Computed values

With DFT-r2SCAN, we obtain for Ir3V on amorphous ZrO2 (remark: a learned potential made the glass) a vacuum work function of the electrode cleaved from the insulator of 4.615 eV and a work of separation W_sep without relaxation of 2.449 J/m^2.
With DFT-r2SCAN, we obtain for tetragonal Ca2CuAl7 (P-4m2, tetragonal) an average net Bader charge per Ca atom of 1.36 e and an average net Bader charge per Cu atom of -1.10 e.
Calculations on orthorhombic BaCuO2(110) surface (Cmcm, orthorhombic) (outermost layer Ba, subsurface O, from the bulk band edges) with DFT-HSE06 yield a surface EA of 0.67 eV.
Calculations on tetragonal CoCu3Al4(103) surface (P4/mmm, tetragonal) with DFT-r2SCAN yield a γ_surf of 1.48 J/m^2.
With DFT-PBEsol, we obtain for cubic Rh2Te(211) surface (Fm-3m, cubic) a γ_surf of 0.96 J/m^2.
Calculations on NbMnRu2 (Fm-3m) with DFT-r2SCAN yield an interband imaginary permittivity ε″ at 3 eV of 31 and an interband imaginary permittivity ε″ at 5 eV of 12.
With DFT-HSE06, we obtain for rhombohedral ScBe4C2N (R3m, rhombohedral) a computed smallest direct gap of 2.17 eV.
Calculations on hole carriers in orthorhombic Ag3(NO3)2(N3) (Cmc21, orthorhombic) with HSE06 with spin–orbit coupling yield a S (300 K, doping 1e+18 cm⁻³) of 656 μV K⁻¹, a S (300 K, doping 1e+19 cm⁻³) of 458 μV K⁻¹, a S (300 K, doping 1e+20 cm⁻³) of 270 μV K⁻¹ and a S (300 K, doping 1e+21 cm⁻³) of 111 μV K⁻¹.
Calculations on monoclinic Cs4H4S2TeSe (Cm, monoclinic) with DFT-HSE06 yield a density ρ of 3.146 g cm⁻³, a mean nearest-neighbour distance of 2.092 angstrom, a unit cell dimension a of 10.10 angstrom, a b-axis lattice constant of 11.34 angstrom, a cell length c of 8.266 angstrom and a conventional-cell β of 115.9 deg.
Calculations on monoclinic MgTeO4 (P21/c, monoclinic) with DFT-r2SCAN yield a root-mean-square displacement of Mg along one axis at 298 K of 0.074 angstrom, a root-mean-square displacement of Te along one axis at 298 K of 0.050 angstrom and a root-mean-square displacement of O along one axis at 298 K of 0.074 angstrom.
Calculations on orthorhombic Co5Ni3Pt2 (Amm2, orthorhombic) (shear strain of +6.75% between the [010] and [001] directions) with DFT-PBEsol yield a computed band-gap energy of 0.00 eV.
With HSE06 with spin–orbit coupling, we obtain for chalcopyrite ZnSiAs2 an intrinsic electrical conductivity in the a direction divided by the relaxation time at 900 K of 0.00019 ×10¹⁸ per Ω m s and an undoped electrical conductivity over relaxation time along the c axis at 900 K of 0.00019 ×10¹⁸ per Ω m s.
In experiments on unstrained BaZnO2 (hexagonal, distorted low-quartz type, P3121), a = 5.927 Å. With DFT-HSE06, we obtain for trigonal BaZnO2 (P3121, trigonal) (-2% [1-100] uniaxial strain) a unit cell dimension a of 5.810 angstrom, a cell length c of 6.769 angstrom, a density ρ of 5.828 g cm⁻³, a mean nearest-neighbour distance of 2.101 angstrom, a distance from zinc to the closest atom in its first coordination shell of 1.923 angstrom and a maximum first-shell bond length around zinc of 2.039 angstrom.
Calculations on C2Si3 (R3m) with AM05 yield a computed band-gap energy of 0.00 eV.
Calculations on tetragonal Rh4Cu3Sb (I4/mmm, tetragonal) with DFT-r2SCAN (remark: metallic, and in good metals electrons carry most of the heat) yield a bulk-to-shear modulus ratio of 3.53, a compressional wave velocity of 5.08 km s⁻¹, a transverse acoustic velocity of 2.31 km s⁻¹, an average elastic wave velocity vm of 2.60 km s⁻¹, a Debye temperature of 324 K and a κL,min of 0.94 W/(m K).
With DFT-r2SCAN, we obtain for a dilute Al solute in AlHf15N8 (Imm2) an impurity solution enthalpy of 2.23 eV, an enthalpy of solution of the dopant at saturation of 3.28 eV, a dopant relaxation volume of -4.5 Å3 and a solute-vacancy binding energy of 1.06 eV.
Calculations on interstitial P (P(i)) in orthorhombic ordered Ga0.2Al0.8P (Imm2, orthorhombic) (in the growth limit that most favours this defect) with r2SCAN with HSE06 band edges yield an energy of defect formation with the Fermi level at the gap centre of 3.51 eV.
With r2SCAN+rVV10 with HSE06 band edges, we obtain for TbMg(100)/cubic ZnS(100), lattice match 2 (remark: this method failed a lab check: a barrier's change between two metals on one substrate; 4f levels left out) an electron barrier height of 1.05 eV and a hole barrier height of 2.35 eV.
Calculations on Pd-site Sc (Sc(Pd)) in vysotskite (PdS) with the study of a defect (r2SCAN, against HSE06's band edges) yield a defect formation energy at mid-gap under the most favorable growth conditions of 0.08 eV.
With r2SCAN+U, we obtain for triclinic Co2As2O7 (P1, triclinic) a 3d orbital population per Co atom (occupied states) of 7.2, a barycentre of the filled part of the Co 3d band referenced to the valence band edge Ev of -2.37 eV, a 4s orbital population per As atom (occupied states) of 0.5, a barycentre of the filled part of the As 4s band referenced to the valence band edge Ev of -9.56 eV, a 4p orbital population per As atom (occupied states) of 1.2 and a barycentre of the filled part of the As 4p band referenced to the valence band edge Ev of -5.79 eV.
Calculations on trigonal Sc2O2S (P-3m1, trigonal) with DFT-PBEsol (remark: without LO-TO splitting) yield a highest Γ-point phonon frequency of 506 cm-1.
With DFT-r2SCAN, we obtain for a neutral V vacancy in V3S (I-42m) (site 8f at 0.36 0 0, V-rich) an energy of formation of 1.33 eV.
With DFT-r2SCAN, we obtain for Y6CO2N2 (C2/m) a V/N of 16.3 A^3/atom.
Calculations on tetragonal Sr3Fe2O4Cl2 (I4/mmm, tetragonal) with r2SCAN+U yield a computed smallest direct gap of 3.02 eV.